DFT results

HfZrI6 (P31m) by r2SCAN+rVV10 => unit-cell volume (8 atoms) 304.2 Å³
PS (#15) by vdW-DF-C09 => unit cell volume 674.9 Å³, number of formula units Z 16
Ti₁₀Mn₈FeCo intermetallic (#139) by MACE-MPA-0 (machine-learned potential) => volume of the unit cell 526.6 Å³, number of atoms in the cell 40
Na₂TlNpCl₆ (sodium thallium neptunium chloride) (#146) by r2SCAN+rVV10 => unit-cell volume (hexagonal axes) 849.9 Å³, number of formula units Z 3
AgCdAlTe3 (I-42d) by r2SCAN meta-GGA => unit cell volume (48 atoms) 1543 Å³
ScZr₁₅Si₁₆ (scandium zirconium silicide) (#8) by r2SCAN meta-GGA => unit cell volume 1131 Å³, number of atoms in the cell 64
AsF₃Ge₃O₄ (#1) by DFT (PBEsol) => unit cell volume (11 atoms) 192.3 Å³
TiMo₂Al intermetallic (#225) by r2SCAN meta-GGA => conventional cell volume (Z = 4) 246.4 Å³
Na₂BaO₂ (sodium barium oxide) (#164) by MACE-MPA-0 (machine-learned potential) => cell volume 86.97 Å³, number of atoms in the cell 5
O₅Pb₂Te (#15) by r2SCAN+rVV10 => unit cell volume (32 atoms) 465.9 Å³
FeN₃Pt₃Ti₆V₂ (#12) by DFT (PBEsol) (remark: doubtful: it relaxed to a cell whose proportions differ from the given one's by over 8%) => volume of the unit cell (Z = 2) 378.2 Å³
C₂GeSnTi₂ (#156) by DFT-LDA => conventional cell volume 95.75 Å³, number of formula units Z 1, volume per atom 15.96 Å³